When the neutral Ti vacancy (V_Ti) in SrCaTi2O6 (space group I-42m) (40-atom simulation cell) is calculated with N12, the total magnetization of the cell is 4.001 μ_B and the largest local spin magnetic moment μ_spin is 0.409 μ_B.

When a Ru substitutional on Sb (Ru_Sb) in a sheet of AgSbGa2S5 (1/4 substitution) is calculated with r2SCAN (remark: doubtful), the total magnetization of the cell is 0.970 μ_B.

When an Ag substitutional on Ca (Ag_Ca) in K2NiF4-type dicalcium silicate (1/10 substitution) is calculated with LDA, the total magnetization of the cell is 0.990 μ_B and the largest local spin magnetic moment μ_spin is 0.265 μ_B.

When a Si substitutional on P (Si_P) in LiMnPO5 (space group P-1) (1/4 substitution) is calculated with PBEsol, the total magnetization of the cell is 1 μ_B and the largest local spin magnetic moment μ_spin is 2.243 μ_B.

We ran r2SCAN on a vanadium substitutional on Te in tellurium trioxide (space group P6_322) (1/12 substitution) and found that its total magnetization of the cell is 1 μ_B and its largest local spin magnetic moment μ_spin is 0.143 μ_B.

When a Bi substitutional on Ge (Bi_Ge) in zinc metagermanate (space group Pnma) (1/8 substitution) is calculated with HLE17 (remark: doubtful: the k-mesh, or the interpolation on it, may be too coarse), the total magnetization of the cell is 0.925 μ_B.

We ran r2SCAN on an Au substitutional on Zn (Au_Zn) (site 3 of 5) in Be5Zn5S8Te2 (space group Cm) (1/10 substitution) (remark: doubtful) and found that its total magnetization of the cell is 0.333 μ_B and its largest local spin magnetic moment μ_spin is 0.051 μ_B.

We ran PBEsol on a Si substitutional on Ga (Si_Ga) (4-fold site) in Ga4VO8 (space group C2/m) (1/8 substitution) and found that its total magnetization of the cell is 3 μ_B and its largest local spin magnetic moment μ_spin is 1.173 μ_B.